Computed values

According to r2SCAN, Y2Cu (space group Pnma) has a dNN(Y–Cu) of 2.76 Å.
At the r2SCAN+U level, Ni₇UO₂(BO₄)₂(BO₃)₂ (space group Pnnm) shows a dNN(B–O) of 1.37 Å, a dNN(U–O) of 1.92 Å and a dNN(Ni–O) of 1.97 Å.
At the r2SCAN level, ScCd7 (space group Cmcm) shows a Cd–Cd nearest-neighbor distance of 2.92 Å and a dNN(Sc–Cd) of 3.12 Å.
At the r2SCAN level, La₄C₅Cl₂ (space group C2/m) shows a C–C nearest-neighbor distance of 1.30 Å, a dNN(La–C) of 2.46 Å and a dNN(La–Cl) of 3.00 Å.